First-principles data

r2SCAN meta-GGA predicts that ScHfZr2O (P4/mmm) has a plasma frequency ω_p of 4.10 eV, a Fermi velocity v_F (rms) of 3.49 ×10⁵ m/s, a ρλ of 10.9 ×10⁻¹⁶ Ω m², a ħω_p,min of 3.76 eV, a max. plasma freq. of 4.26 eV and a resistivity scaling figure of merit ρλ for the best axis of 10.4 ×10⁻¹⁶ Ω m².

r2SCAN meta-GGA predicts that RhAgZn4 (C2/m) has a plasma frequency ω_p of 6.57 eV, a Fermi velocity v_F (rms) of 9.08 ×10⁵ m/s, a ρλ of 10.8 ×10⁻¹⁶ Ω m², a ħω_p,min of 5.87 eV, a max. plasma freq. of 7.03 eV and a resistivity scaling figure of merit ρλ for the best axis of 9.49 ×10⁻¹⁶ Ω m².

r2SCAN meta-GGA predicts that La2Co2Cl (P-6m2) has a plasma frequency ω_p of 2.13 eV, a Fermi velocity v_F (rms) of 2.81 ×10⁵ m/s, a ρλ of 33.7 ×10⁻¹⁶ Ω m², a ħω_p,min of 1.11 eV, a max. plasma freq. of 2.49 eV and a resistivity scaling figure of merit ρλ for the best axis of 26.0 ×10⁻¹⁶ Ω m².

r2SCAN meta-GGA predicts that HfIrGe (P-62m) has a plasma frequency ω_p of 2.63 eV, a Fermi velocity v_F (rms) of 2.89 ×10⁵ m/s, a ρλ of 22.9 ×10⁻¹⁶ Ω m², a ħω_p,min of 2.09 eV, a max. plasma freq. of 3.46 eV and a resistivity scaling figure of merit ρλ for the best axis of 15.0 ×10⁻¹⁶ Ω m².